First-principles data

Task: estimate the r²SCAN result for the (10-10) surface of LaAgAl4Ge2 (R-3m) (4.9 Å film).
Answer: E<sub>vac</sub> − E<sub>F</sub> 4.48 eV

Task: estimate the r²SCAN result for a (101)-oriented SmCu2Ge2 surface (I4/mmm, #139) (top layer a half layer of Sm, then Cu).
Answer: E<sub>vac</sub> − E<sub>F</sub> 2.83 eV

Q: What does r²SCAN give for the (010) surface plane of Rh<sub>5</sub>Ge<sub>3</sub> (Pbam, #55) (a half-occupied layer of RhGe termination above Rh)?
A: The E<sub>vac</sub> − E<sub>F</sub> is 4.58 eV.

Q: What does HSE give for the (11-20) surface of HfAuZn4 (P6/mmm) (4.3 Å film)?
A: The E<sub>vac</sub> − E<sub>F</sub> is 4.14 eV.